| crystal | space group | case | theory | remark | result | experiment |
|---|---|---|---|---|---|---|
| RbSnF3 | P21/m | - | HSE06 | - | theoretical direct gap Eg^dir 4.75 eV | - |
| Sc2InGaO6 | P-3m1 | -0.75% [0001] uniaxial strain | PBE | - | static dielectric constant 29 | - |
| MgSO4 | P3121 | - | PBE | - | net magnetic moment μ 0.0 μB/atom | - |
| ScPtCu | Pnma | - | r2SCAN | - | net magnetic moment μ 0.0 μB/atom | - |
| Ag2S | P212121 | - | r2SCAN | - | net magnetic moment μ 0.0 μB/atom | - |
| SrMg5As4 | P2/m | - | r2SCAN+rVV10 | - | m*e along the lightest axis 0.25 m_e; largest principal value of the conduction-band effective mass tensor 1.15 m_e; electron density-of-states effective mass 0.62 m_e; energy separation to the next conduction band at the CBM 0.43 eV; smallest vertical gap to the next band up among states near the conduction band edge 0.14 eV; magnitude of the exchange splitting of the conduction band edge 0.00 eV | - |
| Li3VS4 | P-43m | - | r2SCAN | - | average volume per atom 26 Å³/atom | - |
| CrNi3B5 | Cmcm | - | r2SCAN | - | ρ_calc 6.63 g/cm3; decomposition energy (negative if stable) 16 meV atom⁻¹; cohesive energy per atom 5.66 eV atom⁻¹; Fermi-level density of states 0.26 per eV per atom | - |
| Ca2MoWO8 | I-4 | - | PBEsol | - | G_VRH 33.64 GPa; Young's modulus (Voigt–Reuss–Hill average) 88.77 GPa; highest Γ-point phonon frequency of the simulation cell 902.5 cm-1; energy of mixing ΔE_mix (reference states: CaMoO4 and CaWO4, both in space group I41/a) 0.193 meV atom⁻¹; Hill-averaged Poisson ratio 0.320; polycrystalline longitudinal sound velocity 4.906 km s⁻¹ | - |
| AgAl | P-6m2 | biaxial ε∥ = +0.8%, (0001) plane | EAM (force field) | doubtful: it relaxed to a cell whose proportions differ from the given one's by over 8% | lowest Γ-point phonon frequency excluding acoustic modes (imaginary reported as negative) 87.91 cm-1 | - |
| CsThOs4P4 | P4/mmm | - | PBE | - | net magnetic moment μ 0.0 μB/atom | - |
| cubic antiperovskite Sr3SiO | - | spin-paired calculation | r2SCAN | - | ρ_calc 3.99 g/cm3; cohesive energy per atom 4.05 eV atom⁻¹ | - |
| VMoC | P3m1 | - | SevenNet-l3i5 (machine-learned potential) | - | G_VRH 72.35 GPa; Young's modulus (Voigt–Reuss–Hill average) 194.0 GPa; second-order elastic constant C11 301.2 GPa; second-order elastic constant C12 122.5 GPa; second-order elastic constant C13 169.5 GPa; second-order elastic constant C33 307.1 GPa | - |
| BAlP2 | P3m1 | - | PBE | - | theoretical bandgap energy 0.5 eV | - |
| TiHfCN | P4/mmm | +1% biaxial strain in the (001) plane | PBE | - | lowest Γ-point phonon frequency excluding acoustic modes (imaginary reported as negative) 215.4 cm-1 | - |
| rutile SnO2 | - | biaxial ε∥ = +1.5%, (001) plane | AM05 | - | average electron effective mass 0.19 m_e | unstrained SnO2 (P42/mnm): electron mass 0.3 m_e (density-of-states) |